With r²SCAN, we obtain for Cs₃ScSe₃ (C2/m, No. 12) a net magnetic moment of 0.00 μB per formula unit.

With r2SCAN+rVV10, we obtain for Bi₂OSr₃ (Pbam, No. 55) a net magnetic moment of 0.00 μB per formula unit.

Calculations on AgCd₃Pd₂Ra₃ (P-62m, No. 189) with r²SCAN yield a net magnetic moment of 0.00 μB per formula unit.

Calculations on LaO₆Ra₂Ru (Fm-3m, No. 225) with HSE (remark: not the ground state) yield a net magnetic moment of 3.0 μB per formula unit.

Calculations on CoRu₃Ti₃W (P4mm, No. 99) with GGA-PBEsol (remark: another spin order may be lower) yield a net magnetic moment of 1.63 μB per formula unit.

Calculations on L21 HfInPd₂ with optB86b-vdW yield a net magnetic moment of 0.00 μB per formula unit.

With r²SCAN, we obtain for Pb₂PoS (P6₃/mmc, No. 194) a net magnetic moment of 0.00 μB per formula unit.

Calculations on Fe₂Ni (P-3m1, No. 164) with GGA-PBEsol yield a net magnetic moment of 5.64 μB per formula unit.